## Ba5Si8O21 [C2/c], holes
hybrid DFT (HSE06) results
remark: The holes are so heavy that they may hop rather than move in bands, which the calculation assumes
Seebeck coefficient α for a doping density of 1e+18/cm³ at 300 K: 698 uV/K
Seebeck coefficient α for a doping density of 1e+19/cm³ at 300 K: 500 uV/K
Seebeck coefficient α for a doping density of 1e+20/cm³ at 300 K: 301 uV/K
Seebeck coefficient α for a doping density of 1e+21/cm³ at 300 K: 96 uV/K